Calculations on BiMgRh₂O₆ [R3] with DFT (r2SCAN) yield a quadrupole coupling size (Mg) of 4.39 MHz and a highest NQR line (Mg) of 1.32 MHz.
With r2SCAN+SOC, we obtain for holes in Bi₃O₄F [R3̄m] a Seebeck coefficient at 600 K (doping 1e+18 per cm³) of 802 μV/K, a Seebeck coefficient at 600 K (doping 1e+19 per cm³) of 603 μV/K, a Seebeck coefficient at 600 K (doping 1e+20 per cm³) of 406 μV/K and a Seebeck coefficient at 600 K (doping 1e+21 per cm³) of 211 μV/K.
With r2SCAN+rVV10, we obtain for I4mm Pb2ZrTiO6(100) [perovskite (110)] on I-42d CuGaSe2(110) a shortest distance across of 1.85 Å and an interface dipole of -2.17 eV.
Calculations on CrMn₃Ni₂ [Amm2] (+0.8% isotropic strain within the (001) plane) with DFT (r2SCAN) yield a density of states within about 0.2 eV of the Fermi level of 1.263 states/eV per atom, an energy relative to the unstrained cell of 1.835 meV/atom and a mean in-plane stress, positive in tension of 3.583 GPa.
With r2SCAN+rVV10, we obtain for magnesium indium selenide [Fd3̄m] a bulk over shear modulus of 2.88, a longitudinal sound speed of 4.13 km/s, a transverse sound speed of 2.01 km/s, a mean sound speed of 2.26 km/s, a Debye temperature of 228 K and a minimum lattice thermal conductivity of 0.52 W/(m K).
Calculations on MgCdZn₂O₄ [R3m] with DFT (r2SCAN) (remark: doubtful) yield a mean electronic relative permittivity of 4.484 and a long-wavelength refractive index (mean over directions) of 2.118.
With r2SCAN+rVV10, we obtain for C₁₉H₁₄Cl₂O₃ [P2₁] an energy above hull of 235 meV/atom, a cohesive energy of 5.17 eV/atom and a density of 1.51 g/cm³.
With DFT (r2SCAN), we obtain for BaSm2Ti3O10 [Cmcm] an electrons per atom (filled shells, Ba 5p) of 5.9, a band centre from the valence band top (filled shells, Ba 5p) of -10.35 eV, an electrons per atom (filled shells, Sm 5d) of 1.2, a band centre from the valence band top (filled shells, Sm 5d) of -2.89 eV, an electrons per atom (filled shells, Ti 3d) of 2.0 and a band centre from the valence band top (filled shells, Ti 3d) of -3.11 eV.